Crystal & Space group & Case & Theory & Remark & Result \\
\hline
monoclinic ordered BeSnAs1.5P0.5 & C2 & missing Be atom & r2SCAN with HSE06 band edges & further charges may be stable & double donor level (1+/2+) above E_v 0.34 eV; double donor level (1+/2+) below E_c 1.02 eV; donor level (0/1+) above E_v 0.43 eV; donor level (0/1+) below E_c 0.93 eV; transition level (2-/0) above E_v 0.44 eV; transition level (2-/0) below E_c 0.92 eV \\
sinoite (disilicon dinitride oxide) & - & Cl substituting for N & HSE06 & - & transition level (0/2+) above E_v 2.65 eV; transition level (0/2+) below E_c 3.94 eV; acceptor level (1-/0) below E_c 2.41 eV; double acceptor level (2-/1-) above E_v 4.47 eV; double acceptor level (2-/1-) below E_c 2.11 eV \\
monoclinic IGZO & P2/m & complex of interstitial H and N substituting for O, an ordered alloy & r²SCAN & N_O–H_i(+5) may not be converged & transition level (0/5+) above E_v -0.34 eV \\
monoclinic Sb3O4F & P21/c & missing O atom, site 4e at 0.38 0.17 0.53 & DD-RSH-CAM & - & double donor level (1+/2+) above E_v 2.35 eV; double donor level (1+/2+) below E_c 2.58 eV; donor level (0/1+) above E_v 2.47 eV; donor level (0/1+) below E_c 2.46 eV; transition level (2-/0) above E_v 3.83 eV; transition level (2-/0) below E_c 1.10 eV \\
orthorhombic Cd2ZnSe2S & Cmc21 & missing Zn atom & DD-RSH-CAM & further charges may be stable & transition level (2-/0) above E_v 1.17 eV; transition level (2-/0) below E_c 1.42 eV \\
cubic Zn3BeTe4 & P-43m & missing Zn atom & HSE06 & further charges may be stable & double acceptor level (2-/1-) above E_v 0.57 eV; double acceptor level (2-/1-) below E_c 2.21 eV \\
orthorhombic Bi3B5O12 & Pnma & missing Bi atom, site 4c at 0.04 0.25 0.19 & r2SCAN+rVV10 with HSE06 band edges & - & donor level (0/1+) above E_v 0.94 eV; donor level (0/1+) below E_c 3.76 eV; triple acceptor level (3-/2-) above E_v 1.28 eV; triple acceptor level (3-/2-) below E_c 3.42 eV \\
beta-silicon nitride & - & Bi substituting for Si & r2SCAN with HSE06 band edges & - & donor level (0/1+) above E_v 1.86 eV; donor level (0/1+) below E_c 3.91 eV; acceptor level (1-/0) above E_v 1.91 eV; acceptor level (1-/0) below E_c 3.86 eV; double acceptor level (2-/1-) above E_v 4.84 eV; double acceptor level (2-/1-) below E_c 0.93 eV \\
baddeleyite-type hafnia & - & complex of S substituting for O and N substituting for O & PBE0 & N_O–S_O(+7) has rearranged away from the named sites; N_O–S_O(+7) may not be converged; N_O–S_O(+5) may not be converged; a level of N_O–S_O may be missing & transition level (5+/7+) above E_v 1.39 eV \\
chalcopyrite AGSe & I-42d & interstitial Ga & HSE06 & further charges may be stable & donor level (0/1+) above E_v 1.39 eV; donor level (0/1+) below E_c 0.01 eV \\
wurtzite magnesium telluride & - & Ni substituting for Mg & HSE06 & - & acceptor level (1-/0) above E_v 1.85 eV; acceptor level (1-/0) below E_c 1.52 eV \\
Y2(CN2)3 & R-3c & Hf on Y's site & HSE06 & - & transition level (1-/1+) above E_v 4.23 eV; transition level (1-/1+) below E_c 0.99 eV; transition level (3-/1-) above E_v 5.11 eV; transition level (3-/1-) below E_c 0.11 eV \\